DFT results

SrScIn2 (Pmma); r2SCAN meta-GGA; reflectivity (450 nm) 53 %; reflectivity (550 nm) 57 %; reflectivity (633 nm) 54 %; reflectivity (650 nm) 54 %
Ga2AlSb3 (Cmc21), (100) surface plane, 6.5 Å slab; MACE-MPA-0 (machine-learned potential); γ_surf 0.37 J/m2
Cu5Sn2S7 (C2); r2SCAN meta-GGA; unscreened Drude plasma frequency ħω_p 2.05 eV; smallest eigenvalue of the unscreened plasma frequency tensor 1.74 eV; lowest plasmon frequency 18.42 eV; percentage of solar radiation absorbed by an opaque slab 73 %; visible light transmittance of a 10 nm film 60 %; hyperbolic bandwidth 0.00 eV
C10H9N3O2 (P21); r²SCAN+rVV10 shifted to the HSE06 gap; RI (long-wavelength limit) 1.75; optical dielectric constant 3.08; real refractive index (589 nm) 1.80; long-wavelength birefringence 0.201; birefringence at a wavelength of 589 nm 0.228; V_d 25
half-Heusler HfCoBi (F-43m); r2SCAN meta-GGA (remark: signs depend on the cell's orientation); ionic contribution to the clamped EO tensor element r41 -1.20 pm/V
ScSb3Te6 (R-3m), N on Te's site, site 9e at 0.5 0 0, in the growth that favours it most; r²SCAN+rVV10 with HSE06 band edges; formation energy with the Fermi level at midgap 2.72 eV
ZnInGaO4 (R3m), Ge atom occupying a Zn lattice site, under the most favorable growth conditions for the defect; r²SCAN with HSE06 band edges (remark: further charges may be stable); formation energy in the +2 charge state with the Fermi level at the valence band maximum -5.27 eV; formation energy in the +1 charge state with the Fermi level at the valence band maximum -2.37 eV; formation energy in the 0 charge state with the Fermi level at the valence band maximum 0.61 eV
CaCuAs2O7 (P21/c); r2SCAN meta-GGA; spacing between the uppermost valence band and the next one of like spin 0.00 eV